DFT (r2SCAN) predicts that ThIr2Ge2 (P4/nmm) has a mean Bader charge (Th) of 1.95 e, a mean Bader charge (Ir) of -1.21 e and a mean Bader charge (Ge) of 0.24 e.

r2SCAN+rVV10 gives CsCdNpTe3 (Cmcm) an electron density of states mass of 2.2 m_e, an effective density of conduction states at 300 K of 8.5e+19 per cm³, a distance to the next conduction band of its spin of 0.05 eV, a distance to the conduction bottom of the other spin of 0.32 eV, a hole mass of 0.71 m_e and a hole density of states mass of 1.8 m_e.

r2SCAN+rVV10 predicts that I4/mcm Fe2B(101) on Fm-3m LiI(100) has a shortest distance across of 2.31 Å and an interface dipole of 0.563 eV.

DFT (r2SCAN) gives Fe2NiIr (Pmmm) a states at the Fermi level per eV per atom of its element (Fe 3d) of 0.72, a states at the Fermi level per eV per atom of its element (Ni 3d) of 0.64 and a states at the Fermi level per eV per atom of its element (Ir 5d) of 0.39.

r2SCAN+rVV10 gives CsHg5Cl11 (C2/m) a mean Bader basin volume (Cs) of 35.1 Å³, a mean Bader basin volume (Hg) of 22.1 Å³ and a mean Bader basin volume (Cl) of 29.3 Å³.

DFT (r2SCAN) predicts that Pd12Sn3Te (P4/mmm) has a plasma frequency of 2.95 eV, a rms Fermi velocity of 4.40 ×10⁵ m/s, a resistivity times mean free path of 26.6 ×10⁻¹⁶ Ω m², a lowest plasma frequency of 2.29 eV, a highest plasma frequency of 3.23 eV and a resistivity times mean free path along best axis of 22.3 ×10⁻¹⁶ Ω m².

r2SCAN with HSE06's shift predicts that Ga19Te81 glass (at.%) (remark: a learned potential made the glass) has a refractive index at 1550 nm of 4.334.

DFT (r2SCAN) gives In8IrO8 (Fm-3m) a colour CIELAB (L*) of 51, a colour CIELAB (a*) of -1, a colour CIELAB (b*) of -14 and a colour CIELAB (C*) of 14.